compound & space group & functional & remark & result \\
\hline
Al2Ir2Eu & P4/nmm & r²SCAN & the magnetic order is undecided & net moment per formula unit 0.00 μB \\
CuBiTe2 & Pnma & r2SCAN+D4 & - & net magnetic moment 0.00 μB/formula unit \\
Ga5Os2Si & Pc & r²SCAN & - & total magnetic moment 0.00 μB/formula unit \\
HgZnF4 & C2/c & r²SCAN & - & magnetic moment 0.00 μB/formula unit \\
Ti3N2S & P6_3/mmc & r²SCAN & - & total magnetic moment per formula unit 0.00 μB \\
AgYbSi & P-62m & r²SCAN & the magnetic order is undecided & net magnetic moment 0.46 μB per formula unit \\
GaSe & P-3m1 & HSE06+D3 & - & magnetic moment per formula unit 0.00 μB \\
Mg31Pd2Zr15O64 & Pm & r²SCAN & - & total spin moment 0.00 μB per formula unit \\